Calculations on Sn3La7N2 in Cmmm with DFT (r2SCAN) yield an elastic tensor component C55 of 38.3 GPa and an elastic tensor component C66 of 32.3 GPa.